Simulation summary

Q: What does SevenNet-l3i5 (machine-learned potential) give for beta-brass (CuZn) [Pm-3m]?
A: The volume of the unit cell (Z = 1) is 25.93 Å³.

Task: estimate the revTPSS result for D022 TaAl3 [I4/mmm].
Answer: volume of the unit cell (8 atoms) 124.6 Å³

Q: What does HSE give for Cu3Ga [Pm-3m]?
A: The volume of the unit cell (Z = 1) is 50.33 Å³.

Task: estimate the HSE result for BeBPS [Pmn21, #31].
Answer: volume of the unit cell (Z = 2) 103.5 Å³

Task: estimate the HSE result for CaLaGa4 [F-43m, #216].
Answer: volume of the unit cell 514.7 Å³ and number of atoms in the cell 24

Task: estimate the r²SCAN result for Fe4Ni15Si [P4/mmm, #123].
Answer: volume of the unit cell 215.4 Å³ and number of formula units Z 1

Task: estimate the r²SCAN result for Ge3Si [P63mc, #186].
Answer: volume of the unit cell 177.0 Å³ and number of formula units Z 2

Task: estimate the GGA-PBE result for WMoN2 [C2/m, #12].
Answer: volume of the unit cell (24 atoms) 243.1 Å³

Q: What does SevenNet-0+D3(BJ) (machine-learned potential) give for AgC4N3 [Ima2] (remark: doubtful: it relaxed to a cell whose proportions differ from the given one's by over 8%)?
A: The volume of the unit cell is 479.2 Å³ and the number of atoms in the cell is 32.

Q: What does r²SCAN give for MnRh4In3 [P4/mmm, #123]?
A: The volume of the unit cell is 126.9 Å³ and the number of formula units Z is 1.

Task: estimate the HISS+SOC result for Li2NaTa3O9 [P-3m1, #164].
Answer: volume of the unit cell 181.1 Å³, number of formula units Z 1 and volume per atom 12.07 Å³

Task: estimate the PBE0 result for MgZn2-type GdRu2.
Answer: volume of the unit cell 216.0 Å³ and number of atoms in the cell 12

Task: estimate the SevenNet-l3i5 (machine-learned potential) result for Sn2GeC5 [P3m1].
Answer: volume of the unit cell (Z = 2) 204.4 Å³

Q: What does GGA-PBEsol give for CsNaOsO4 [I-4]?
A: The volume of the unit cell is 322.2 Å³ and the number of formula units Z is 2.

Q: What does GGA-PBEsol give for LaNiSnGe [Cmcm, #63]?
A: The volume of the unit cell is 334.3 Å³, the number of formula units Z is 4 and the volume per atom is 20.89 Å³.

Q: What does SOGGA11 give for Pb3Sn2CdTe6 [C2/m]?
A: The volume of the unit cell (24 atoms) is 755.7 Å³.

Task: estimate the r²SCAN+rVV10 result for Ca2Ge4AsP3 [Pm, #6].
Answer: volume of the unit cell 208.5 Å³ and number of atoms in the cell 10

Q: What does r²SCAN give for Sr2Cu2HfS5 [C2/m, #12]?
A: The volume of the unit cell (20 atoms) is 412.2 Å³.

Q: What does GFN1-xTB (tight binding) give for SnBi2Te4 [F222, #22]?
A: The volume of the unit cell (28 atoms) is 849.6 Å³ and the volume per atom is 30.34 Å³.

Q: What does r²SCAN give for Li5Mg3MoO8F [P31m, #157]?
A: The volume of the unit cell (18 atoms) is 162.0 Å³.

Task: estimate the PET-OMat-S (machine-learned potential) result for RbCrTeS [Cm, #8].
Answer: volume of the unit cell (24 atoms) 644.4 Å³

Q: What does r²SCAN give for SiS2 [Fdd2, #43]?
A: The volume of the unit cell is 1847 Å³ and the number of atoms in the cell is 72.

Q: What does r²SCAN+D3(BJ) give for SeOF2 [Pca21, #29]?
A: The volume of the unit cell is 252.6 Å³ and the number of formula units Z is 4.

Task: estimate the r²SCAN result for Lu2RuPd [Fm-3m, #225].
Answer: volume of the unit cell (16 atoms) 302.4 Å³

Task: estimate the r²SCAN result for Pt2RhGe [I4/mcm].
Answer: volume of the unit cell (Z = 4) 236.0 Å³

Q: What does HSE give for Y2Au3Si [R-3m, #166]?
A: The volume of the unit cell (hexagonal axes) is 358.9 Å³ and the number of atoms in the cell is 18.

Task: estimate the r²SCAN result for LaNiCuSn2 [P4/nmm, #129].
Answer: volume of the unit cell 207.9 Å³ and number of atoms in the cell 10

Q: What does r²SCAN+rVV10 give for HgGeSe [P3m1, #156]?
A: The volume of the unit cell is 75.03 Å³ and the number of atoms in the cell is 3.

Task: estimate the SevenNet-l3i5 (machine-learned potential) result for Rb2TiBr5 [P4/mmm, #123].
Answer: volume of the unit cell (Z = 1) 310.0 Å³

Task: estimate the RPBE result for PtPdBr8 [Imm2].
Answer: volume of the unit cell 602.0 Å³ and number of atoms in the cell 20

Q: What does r²SCAN give for HoOCl [P4/nmm, #129]?
A: The volume of the unit cell (Z = 2) is 99.60 Å³ and the volume per atom is 16.60 Å³.

Q: What does r²SCAN give for CrSeO4 [Pm, #6]?
A: The volume of the unit cell (Z = 2) is 147.2 Å³ and the volume per atom is 12.27 Å³.